Computed values

Task: estimate the r2SCAN result for CoIrSi [Pnma].
Answer: magnetic moment 1.39 μB per formula unit

Task: estimate the r2SCAN+rVV10 result for NaRhTe2 [R-3m].
Answer: magnetic moment 0.00 μB per formula unit